First-principles data

strontium tungsten oxide (SrWO4) (Cmc21, orthorhombic), (010) slab, d_slab = 14.5 Å by mBEEF => surface IP 7.14 eV